Calculated properties

With r2SCAN meta-GGA, we obtain for Al₂Au₆Mn (space group P6̄2m, hexagonal) a unit cell volume of 149.2 Å³ and a number of atoms in the cell of 9.

Calculations on Ge₂PbSi (space group I4̄2d, tetragonal) with DFT (PBE) yield a conventional cell volume of 429.5 Å³ and a number of atoms in the cell of 16.

With MACE-MPA-0 (machine-learned potential), we obtain for Nb₈Ni₃Pt (space group C2/m, monoclinic) a unit cell volume (Z = 2) of 386.6 Å³.

Calculations on α-GeTe (space group R3m, rhombohedral) with r2SCAN+rVV10 yield a volume of the conventional unit cell (hexagonal axes) of 163.0 Å³ and a number of formula units Z of 3.

With r2SCAN+rVV10, we obtain for BaPd2SnBi (space group P21/m) a unit cell volume (10 atoms) of 251.0 Å³.

With Stillinger-Weber (force field), we obtain for CdZn3Se3Te (space group R3m) a unit cell volume (hexagonal axes) of 609.9 Å³, a number of formula units Z of 3 and a volume per atom of 25.41 Å³.

Calculations on Mg3Cd3S4Se2 (space group P3m1) with DFT (PBEsol) yield a unit cell volume (Z = 1) of 297.8 Å³ and a volume per atom of 24.81 Å³.

Calculations on AlLaO₆Sc₂ (space group Pmn2₁, orthorhombic) with MACE-MPA-0 (machine-learned potential) yield a unit-cell volume of 247.1 Å³ and a number of formula units Z of 2.

With PBEsol+U, we obtain for GeLa₂Ni₂Si (space group P6̄m2, hexagonal) a unit cell volume (6 atoms) of 121.3 Å³.

With r2SCAN meta-GGA, we obtain for Ba₆BiGaSb (space group P6̄, hexagonal) a unit cell volume of 386.3 Å³ and a number of formula units Z of 1.

Calculations on CGe₃Si₄ (space group Pm, monoclinic) with GFN1-xTB (tight binding) yield a unit cell volume (8 atoms) of 158.3 Å³.

Calculations on Al₄GaInN₆ (space group Cm, monoclinic) with MACE-MPA-0 (machine-learned potential) yield a volume of the unit cell of 279.0 Å³ and a number of formula units Z of 2.

With MACE-MPA-0+D3(BJ) (machine-learned potential), we obtain for Mo3WSe8 (space group R3m) a unit-cell volume (hexagonal axes) of 733.2 Å³ and a number of formula units Z of 3.

With DFT (PBEsol), we obtain for hexagonal OZr (space group P6̄2m, hexagonal) a cell volume V (Z = 3) of 75.51 Å³.

With r2SCAN meta-GGA, we obtain for CCo₂ (space group Pnnm, orthorhombic) a cell volume (6 atoms) of 53.24 Å³.

With PET-MAD-S 1.6 (machine-learned potential), we obtain for HfO₈Ti₂W (space group Cm, monoclinic) a conventional cell volume of 306.4 Å³, a number of atoms in the cell of 24 and a volume per atom of 12.77 Å³.

With PET-OMat-S (machine-learned potential), we obtain for BiHf₂Sb₅ (space group Cm, monoclinic) a volume of the conventional unit cell of 413.6 Å³ and a number of formula units Z of 2.

Calculations on K₄Se₉Ta₂ (space group P1, triclinic) with r2SCAN meta-GGA yield a unit cell volume of 495.1 Å³ and a number of atoms in the cell of 15.

Calculations on Mg₂Pb₂SSe₃ (space group P3m1, trigonal) with r2SCAN meta-GGA yield a unit cell volume (8 atoms) of 248.5 Å³.

Calculations on Cd4HgZnTe6 (space group P3m1) with HSE06 hybrid DFT yield a unit-cell volume of 411.5 Å³ and a number of atoms in the cell of 12.

Calculations on GeMg₂O₄Sn (space group Pm, monoclinic) with PBE+D3(BJ) yield a cell volume of 121.3 Å³ and a number of atoms in the cell of 8.

With PBE+D3(BJ), we obtain for S₂Se₂SnTi (space group P3m1, trigonal) a unit cell volume of 127.1 Å³ and a number of formula units Z of 1.

With r2SCAN meta-GGA, we obtain for hexagonal antiperovskite Ba₃NNa a unit cell volume (10 atoms) of 439.6 Å³.

Calculations on BaPdLiGa (space group R3m) with r2SCAN+SOC yield a unit cell volume (hexagonal axes) of 294.2 Å³, a number of formula units Z of 3 and a volume per atom of 24.52 Å³.

Calculations on AsBBaIr₂ (space group I4mm, tetragonal) with optB86b-vdW yield a volume of the conventional unit cell of 191.6 Å³, a number of atoms in the cell of 10 and a volume per atom of 19.16 Å³.

Calculations on AcFeH₆Li (space group P3m1, trigonal) with SevenNet-0 (machine-learned potential) yield a cell volume V (9 atoms) of 91.16 Å³.

Calculations on As₃CuO₈ (space group C2/m, monoclinic) with MACE-MPA-0 (machine-learned potential) yield a unit cell volume (Z = 2) of 330.6 Å³ and a volume per atom of 13.77 Å³.

With r2SCAN meta-GGA, we obtain for Cu₂S₃Si (space group Imm2, orthorhombic) a cell volume of 209.2 Å³, a number of atoms in the cell of 12 and a volume per atom of 17.44 Å³.

Calculations on Pd5Te (space group C2/m) with r2SCAN+rVV10 yield a unit cell volume (24 atoms) of 384.2 Å³.

With r2SCAN-L, we obtain for OsO2 (space group P42/mnm) a unit cell volume (6 atoms) of 65.22 Å³.

Calculations on AlBC (space group P6̄m2, hexagonal) with MACE-MPA-0 (machine-learned potential) yield a cell volume of 29.67 Å³ and a number of atoms in the cell of 3.

Calculations on CaGePt₂Zn (space group P4/nmm, tetragonal) with HSE06 hybrid DFT yield a unit cell volume of 185.9 Å³ and a number of formula units Z of 2.